DFT results

| Crystal | Symmetry | Functional | Strongest infrared line [cm-1] | Strongest infrared line's intensity [km/mol] | Total infrared intensity [km/mol] | Highest polar longitudinal frequency [cm-1] |
|---|---|---|---|---|---|---|
| gadolinium scandium oxide | R3̄ | r2SCAN and HSE06 | 301 | 1761 | 5175 | 673 |
| AgAl₂AuO₄ | P6̄m2 | DFT (r2SCAN) | 486 | 3260 | 5754 | 818 |
| ZnSiO3 | Ibam | DFT (r2SCAN) | 933 | 880 | 3456 | 1141 |
| Cr₂Se₄V | C2/m | r2SCAN and HSE06 | 259 | 359 | 1044 | 296 |
| SrPtF6 | P-31c | DFT (r2SCAN) | 565 | 480 | 1586 | 635 |
| S₄Y₂Zn | Pnma | DFT (r2SCAN) | 214 | 690 | 3477 | 377 |
| germanium(IV) sulfide | I4̄2d | DFT (r2SCAN) | 372 | 551 | 912 | 420 |
| triplite lithium copper fluorosulfate | - | r2SCAN and HSE06 | 1047 | 919 | 4602 | 1257 |
| Bi₃InS₆ | Cmc2₁ | r2SCAN+rVV10 and r2SCAN | 166 | 1127 | 8396 | 348 |
| double perovskite barium nickel tungstate | - | PBEsol+U | 307 | 4463 | 10212 | 706 |
| AsF₁₀Nb | P1̄ | r2SCAN+rVV10 and r2SCAN | 732 | 320 | 2868 | 799 |
| Mo₂O₁₂P₃Sr | P1̄ | r2SCAN+U and HSE06 | 952 | 2799 | 18724 | 1245 |
| P₃SbSr₆ | P2₁/m | r2SCAN+rVV10 and r2SCAN | 205 | 657 | 3847 | 277 |
| 3R-molybdenum(IV) selenide | - | r2SCAN+rVV10 and r2SCAN | 287 | 83.2 | 93.6 | 354 |
| Ca3Al3NbSi2O14 | P321 | DFT (r2SCAN) | 715 | 2336 | 18328 | 1053 |
| O₈PbZr₃ | I4̄2m | DFT (r2SCAN) | 416 | 3602 | 14119 | 702 |